Calculated properties

monoclinic ZrO<sub>2</sub>, aluminum-for-zirconium substitution next to a silicon-for-zirconium substitution; PBE0 (remark: the host may rearrange around Al_Zr–Si_Zr(+2); the host may rearrange around Al_Zr(+1)); binding energy for Al<sub>Zr</sub><sup>•</sup> + Si<sub>Zr</sub><sup>•</sup> -> (Al<sub>Zr</sub>–Si<sub>Zr</sub>)<sup>••</sup> (positive means attraction) 0.74 eV
3C-SiC, oxygen-for-carbon substitution next to a vacancy on the silicon sublattice; hybrid DFT (HSE06) (remark: v_Si(+1) can rearrange into a lower defect; v_Si can rearrange into a lower defect); binding energy for Fermi energy at the valence band edge (positive means attraction) 2.08 eV
monoclinic HfO<sub>2</sub>, calcium-for-hafnium substitution next to a strontium-for-hafnium substitution; hybrid DFT (HSE06) (remark: the host may rearrange around Ca_Hf–Sr_Hf(-1); the host may rearrange around Ca_Hf(0)); binding energy for Ca<sub>Hf</sub><sup>×</sup> + Sr<sub>Hf</sub>′ -> (Ca<sub>Hf</sub>–Sr<sub>Hf</sub>)′ (positive means attraction) 1.14 eV